First-principles data

V2TiWS8 (Pmm2) by PBEsol+DMFT => largest lasting moment of a d shell in the paramagnet 0.689 μB, largest instantaneous moment of a d shell 1.840 μB, mass enhancement of the quasiparticles 1.504
CsVS2O8 (P-3, trigonal) by PBEsol+DMFT => largest lasting moment of a d shell in the paramagnet 1.962 μB, largest instantaneous moment of a d shell 2.147 μB
FePd6In (P4/mmm) by PBEsol+DMFT => largest lasting moment of a d shell in the paramagnet 2.989 μB, largest instantaneous moment of a d shell 3.104 μB
Cu2MnSnSSe3 (Cm) by PBEsol+DMFT => largest lasting moment of a d shell in the paramagnet 4.455 μB, largest instantaneous moment of a d shell 4.501 μB
ZrNiAl-type LaPdSn, uniaxial strain ∥ [11-20]: +4.5% by PBEsol+DMFT => largest lasting moment of a d shell in the paramagnet 0.016 μB, largest instantaneous moment of a d shell 0.739 μB, mass enhancement of the quasiparticles 1.006
BaTaRuAs2 (I-4m2, tetragonal) by PBEsol+DMFT => largest lasting moment of a d shell in the paramagnet 0.141 μB, largest instantaneous moment of a d shell 1.517 μB, mass enhancement of the quasiparticles 1.099
Mn2Co4AlSi (C2/m) by PBEsol+DMFT => largest lasting moment of a d shell in the paramagnet 3.251 μB, largest instantaneous moment of a d shell 3.464 μB
HfTiAu2 (P4mm, tetragonal) by PBEsol+DMFT => largest lasting moment of a d shell in the paramagnet 0.134 μB, largest instantaneous moment of a d shell 1.647 μB, mass enhancement of the quasiparticles 1.091
TiS3 (titanium trisulfide) (Cmcm, orthorhombic) by PBEsol+DMFT => largest lasting moment of a d shell in the paramagnet 0.023 μB, largest instantaneous moment of a d shell 1.448 μB
PdSe (palladium(II) selenide) (R-3m, rhombohedral), in the unit cell of PtSe by PBEsol+DMFT => largest lasting moment of a d shell in the paramagnet 0.031 μB, largest instantaneous moment of a d shell 0.865 μB, mass enhancement of the quasiparticles 1.038
TaRhPtCu (F-43m, cubic) by PBEsol+DMFT => largest lasting moment of a d shell in the paramagnet 0.112 μB, largest instantaneous moment of a d shell 1.210 μB, mass enhancement of the quasiparticles 1.069
Ruddlesden-Popper Sr2MnO4, ε_biax = +1.2% in the (100) plane by PBEsol+DMFT (remark: not the ground state) => largest lasting moment of a d shell in the paramagnet 2.949 μB, largest instantaneous moment of a d shell 3.155 μB